Calculated properties

Compound  Symmetry  Case  Method  Remark  Result  measured
NaYbIn4  P-6m2  -  GGA-PBEsol  -  phonon contribution to the resistivity at T = 300 K along the best-conducting axis 23.65 micro-ohm cm; electrical resistivity anisotropy ratio (max/min) 1.22; Ziman resistivity ρe-ph at T = 77 K 5.68 micro-ohm cm; relative temperature coefficient of the electron-phonon resistivity, d(ln ρ)/dT, at 300 K 0.34 % per K; τ_Drude(300 K) 15.1 fs; Drude plasma frequency ωp from PBEsol 3.47 eV  -
trigonal I4 Lu2 O2 Zr1  P3m1, #156  -  r2SCAN, averaged at 300 K  -  direction-averaged hole mass 0.62 m0  -
rhombohedral C2 Ge1 Ta1  R3m, #160  -  GGA-PBEsol  without LO-TO splitting  highest Γ-point phonon frequency 630 cm^-1  -
cubic C4 Ta1 Ti3  Pm-3m, #221  -  GGA-PBE  -  volume per atom 10.5 Å³/atom  -
cubic Sr2Si  -  -  HSE06@PBE  -  calculated band gap 0.80 eV  -
monoclinic Gd2 Hg1 Na2 O5  P21/m, #11  -  r²SCAN  -  volume per atom 15.0 Å³/atom  -
argutite (GeO2)  -  -1.5% biaxial strain in the (001) plane  GGA-PBEsol  -  transverse acoustic velocity vT in polycrystalline form 4.675 km s⁻¹; Debye temperature ΘD from the average sound velocity 739.4 K  unstrained GeO2 (rutile, P42/mnm): transverse speed of sound 4.902 km/s (293 K, Hill average of single-crystal elastic constants, ultrasonic pulse); unstrained GeO2 (tetragonal, P42/mnm): Debye temperature 870 K
orthorhombic Bi1 Br2 Cl1  Pnma, #62  -  r2SCAN+rVV10  -  hole effective mass in the heaviest direction 3.73 m0; splitting between the top two valence bands at the VBM 0.12 eV; minimum CB to CB+1 separation ΔE_min around the CBM 0.00 eV; minimum VB1–VB2 splitting over states near the VBM 0.00 eV; heavier-carrier mean m* 2.46 m0; heavier-to-lighter carrier mean effective mass ratio 4.13  -
orthorhombic Br1 Ge2 P1  Pmn21, #31  sheet, 1 layer  vdW-DF-cx  -  calculated band gap 1.22 eV  -
monoclinic C3 O4 Ti6  C2/m, #12  wavelength: 633, thickness: 10  r2SCAN+rVV10  -  C* 16; solar absorptance αs (flat surface) 50 %; visible light transmittance of a film 10 nm thick 50 %; width of the photon-energy interval showing hyperbolic behaviour 0.14 eV; variation of reflectance R with polarisation at 633 nm 18 points  -
zincblende ZnSe  -  -  GW (G0W0 from PBE)  -  calculated band gap 2.39 eV  band gap 2.7 eV (bulk)
trigonal Bi2 Ge2 Po2 Te3  P3m1, #156  -  HSE  -  calculated band gap 0.63 eV  -
rhombohedral H1 O2 Sm1  R3m, #160  -  r²SCAN  -  heat of formation -2.68 eV atom⁻¹  -
tetragonal Br1 N1 Th1  P4/nmm, #129  -  r2SCAN+D4  -  density ρ 8.41 g/cm³; energy above the lowest-energy combination of other phases -335 meV per atom  -
cubic ordered Zn0.25Hg0.75S  P-43m, #215  -  GGA-PBE  -  mixing energy relative to ZnS and HgS in the F-43m structure 13.38 meV per atom  -
3R-CaSi2  -  -  PBE+D3(BJ)  -  ρ0λ within the basal plane 47.48 10⁻¹⁶ Ω m²; (ρλ)_c 35.40 10⁻¹⁶ Ω m²  -